ordered GeSe0.5S0.5 (No. 11), sulfur monovacancy, in the growth environment that most promotes this defect; r2SCAN+rVV10 with HSE06 band edges; defect formation energy at mid-gap 1.80 eV
NbFeSb (F-43m), Ge on Sb's site, in the growth that favours it most; r2SCAN with HSE06 band edges; defect formation energy at mid-gap 0.61 eV
Cu2ZnSnSe3S (No. 1), selenium antisite on the sulfur site, in the growth environment that most promotes this defect; r2SCAN with HSE06 band edges; defect formation energy at mid-gap -0.09 eV
BaCaGa4O8 (No. 44), gallium monovacancy, in the growth environment that most promotes this defect; r2SCAN with HSE06 band edges; defect formation energy at mid-gap 5.02 eV
1T-PtS2, phosphorus incorporated on the sulfur sublattice, in the growth environment that most promotes this defect; r2SCAN+rVV10 with HSE06 band edges; defect formation energy at mid-gap 1.19 eV
Ga2SiS (I-42d), S on Ga's site, in the growth that favours it most; r2SCAN with HSE06 band edges (remark: further charges may be stable); defect formation energy at mid-gap 1.99 eV
Ba3Ir(CN)3 (No. 176), barium monovacancy, in the growth environment that most promotes this defect; r2SCAN with HSE06 band edges (remark: further charges may be stable); defect formation energy at mid-gap 1.62 eV
InAl3P4 (P-43m), P vacancy, in the growth that favours it most; r2SCAN with HSE06 band edges; defect formation energy at mid-gap 2.92 eV